DFT results

With r2SCAN meta-GGA, we obtain for monoclinic MgGeP2O8 in C2/m a formation energy of -2.38 eV/atom.

Calculations on monoclinic Sc5SiTe5 in C2/m with r2SCAN+rVV10 yield a states at Fermi level with spin-orbit coupling of 0.27 per eV per atom.